Simulation summary

Task: estimate the r2SCAN+rVV10 with HSE06 band edges result for the tetragonal Sn(100)/cubic ZnSe(110) contact (remark: this method failed a lab check: a barrier's change between two metals on one substrate).
Answer: electron barrier 1.01 eV and hole barrier 1.33 eV

Task: estimate the r2SCAN with HSE06 band edges result for a Zr₂Cu/β-Ga₂O₃(001) Schottky contact (remark: this method failed its lab check).
Answer: electron barrier -0.13 eV and hole barrier 4.32 eV

Task: estimate the r2SCAN with HSE06 band edges result for a Cu/AlN(101̄0) Schottky contact (remark: this method failed its lab check).
Answer: electron barrier 3.09 eV and hole barrier 2.51 eV

Task: estimate the r2SCAN with HSE06 band edges result for a Cd/ZnTe(110) Schottky contact (remark: this method failed a lab check: a barrier's change between two contacts on one III–V crystal; this method failed a lab check: a barrier's change between two nitrides or other such compounds on Si or Ge).
Answer: electron barrier 1.27 eV and hole barrier 0.686 eV

Task: estimate the r2SCAN with hybrid band edges result for a 4H-SiC channel with an a-Hf₀.₉Zn₀.₁O₁.₁₆N₀.₅ dielectric (remark: a learned potential made the glass; this method failed a lab check: barrier for electrons).
Answer: electron barrier 0.19 eV

Task: estimate the r2SCAN with HSE06 band edges result for a V₃Si/Cd₂SeTe(001) Schottky contact (remark: this method failed a lab check: a barrier's change between two contacts on one III–V crystal; this method failed a lab check: a barrier's change between two nitrides or other such compounds on Si or Ge).
Answer: electron barrier -0.141 eV and hole barrier 1.24 eV

Task: estimate the r2SCAN+rVV10 with HSE06 band edges result for C2/m CuAl(001) on P-4m2 InGaP2(100) [zincblende (110)] (remark: this method failed a lab check: a barrier's change between two metals on one substrate).
Answer: electron barrier 0.81 eV and hole barrier 0.97 eV

Q: What does r2SCAN+rVV10 with HSE06 band edges give for the hexagonal VB₂(101̄1)/rhombohedral Ba₂NF(101̄4) contact (remark: this method failed a lab check: a barrier's change between two metals on one substrate)?
A: The electron barrier is 0.866 eV and the hole barrier is 0.973 eV.

Q: What does r2SCAN+rVV10 with HSE06 band edges give for the cubic PtSn₂(111)/tetragonal PbTiO₃(210) contact (remark: this method failed a lab check: a barrier's change between two metals on one substrate)?
A: The electron barrier is 0.58 eV and the hole barrier is 2.27 eV.

Task: estimate the r2SCAN+rVV10 with HSE06 band edges result for Pt(001) on ZrO2(101) (tetragonal zirconia structure).
Answer: electron barrier 2.41 eV

Task: estimate the r2SCAN with HSE06 band edges result for a Ni₃Sn₄/CdS(101̄0) Schottky contact (remark: this method failed its lab check).
Answer: electron barrier 0.45 eV and hole barrier 1.72 eV

Task: estimate the r2SCAN+rVV10 with HSE06 band edges result for the face-centered cubic Au(110)/cubic ZnSe(110) contact (remark: this method failed a lab check: a barrier's change between two metals on one substrate).
Answer: electron barrier 1.17 eV and hole barrier 1.17 eV
Experiment gives Au on ZnSe a Schottky barrier for electrons of 1.36 eV (300 K, n-type) and a Schottky barrier for holes of 1.34 eV (interface Fermi level relative to valence band maximum).